DFT results

Calculations on Mn<sub>2</sub>Fe<sub>2</sub>Ni<sub>2</sub>GaAl (space group P-4m2) with r²SCAN + spin-orbit coupling yield a μ<sub>orb</sub> of Ni (spins ∥ b) of 0.024 μB and a Ni orbital magnetic moment (spin quantization axis along a) of 0.024 μB.
Calculations on FeC4O4·2H2O (space group R-3) with r²SCAN+U+rVV10 yield a phonon free energy at 50 K of 165 meV atom⁻¹, a phonon free energy at 100 K of 163 meV atom⁻¹, a phonon free energy at 200 K of 156 meV atom⁻¹, a phonon free energy at 298 K of 144 meV atom⁻¹, a phonon free energy at 600 K of 83 meV atom⁻¹ and a phonon free energy at 1000 K of -41 meV atom⁻¹.